First-principles data

| Crystal | Symmetry | Method | Conventional cell volume [Å³] | Number of atoms in the cell |
|---|---|---|---|---|
| orthorhombic Cu3CdS3Se | Amm2 | PET-MAD-S 1.6 (machine-learned potential) | 313.7 | 16 |